* Zr2TiIn2 (space group C2/m): r2SCAN meta-GGA main component Vzz of the EFG tensor at Zr 2.13 ×10²¹ V/m², zirconium electric field gradient (EFG) asymmetry parameter 0.82, unsigned quadrupole coupling constant (QCC) of Zr 9.05 MHz, highest ν_NQR(Zr) 2.47 MHz, main component Vzz of the EFG tensor at Ti -3.68 ×10²¹ V/m², titanium electric field gradient (EFG) asymmetry parameter 0.97
* La₈CoRh₂ (space group C2/m): r2SCAN meta-GGA cobalt site moment 0.11 μ_B
* AuIn₂Sn₂Sb (space group R3̄m): HSE06 hybrid DFT (remark: doubtful) electronic DOS in a window of about ±0.2 eV centered on the Fermi energy 0.365 states/eV per atom
* F (space group Cmce), under 3 GPa: r²SCAN+D3(BJ) atomic volume 11 Å³ per atom